Calculated properties

r2SCAN run on C1 Ge1 Ta1 Ti1 (P6_3mc, hexagonal) finished: EFG tensor eigenvalue V_zz for Ti = 1.24 ×10²¹ V/m², asymmetry parameter of the electric field gradient at Ti = 0.00, Ti quadrupolar coupling constant C_Q (absolute value) = 7.42 MHz, highest nuclear quadrupole resonance frequency of titanium = 1.59 MHz, EFG tensor eigenvalue V_zz for Ta = 2.82 ×10²¹ V/m², asymmetry parameter of the electric field gradient at Ta = 0.00
r2SCAN+rVV10 with HSE06 band edges run on P4/mmm K2PtCl4(111) on Fd-3m Si(110), fit 2 finished: valence band offset E_v(K2PtCl4) − E_v(Si) = -1.77 eV, conduction band offset E_c(K2PtCl4) − E_c(Si) = 0.181 eV
r2SCAN+U run on C1 Fe1 O4 Tl1 (P2_12_12, orthorhombic) finished: ΔE_f = -1.46 eV per atom
r2SCAN run on B1 C2 La2 (I4/mmm, tetragonal) finished: La 5d partial density of states at the Fermi level per eV per La atom = 0.44, La 4f partial density of states at the Fermi level per eV per La atom = 0.078, B 2p partial density of states at the Fermi level per eV per B atom = 0.12, C 2p partial density of states at the Fermi level per eV per C atom = 0.10